{"formula": "Ru2Pt2PdMn2Ni", "sg": "C2/m", "case": "fixed Fe2Pt2PdMn2Ni cell", "xc": "r²SCAN+rVV10", "remark": "doubtful", "net moment [μB per atom]": 0.52}
{"formula": "CaGa2Si2As2", "sg": "R-3m", "xc": "r²SCAN", "net moment [μB per atom]": 0.00}
{"formula": "Ba3MgO", "sg": "Pm-3m", "xc": "r²SCAN+rVV10", "net moment [μB per atom]": 0.00}
{"formula": "Ta3C", "sg": "R-3c", "xc": "r²SCAN", "net moment [μB per atom]": 0.00}
{"formula": "Heusler MnCo2Si", "sg": "Fm-3m", "case": "+4.5% biaxial strain in the (110) plane", "xc": "HSE", "net moment [μB per atom]": 1.35, "measured": "unstrained MnCo2Si (Fm-3m): saturation moment per atom = 1.27 μB (ground state)"}
{"formula": "KNaPuCl6", "sg": "Cm", "xc": "r²SCAN", "net moment [μB per atom]": 0.44}
{"formula": "ThTaN3", "sg": "Pnma", "xc": "r²SCAN", "net moment [μB per atom]": 0.00}
{"formula": "Cs5RbZnFeO5", "sg": "Cm", "xc": "r²SCAN+U", "net moment [μB per atom]": 0.31}
{"formula": "VC (vanadium carbide)", "sg": "P-6m2", "xc": "HLE17", "net moment [μB per atom]": 0.47}
{"formula": "Cu2HgSiTe3S", "sg": "Cm", "xc": "r²SCAN+rVV10", "net moment [μB per atom]": 0.00}
{"formula": "HoTaC2", "sg": "R-3m", "xc": "r²SCAN", "remark": "4f moments left out", "net moment [μB per atom]": 0.00}
{"formula": "Li2AlBO4", "sg": "I-4", "xc": "r²SCAN", "net moment [μB per atom]": 0.00}